DFT (r2SCAN) gives Sc<sub>5</sub>TiN<sub>6</sub> in C2/m a Bader volume averaged over Sc sites of 8.6 Å³, a Bader volume averaged over Ti sites of 7.9 Å³ and a Bader volume averaged over N sites of 13.5 Å³.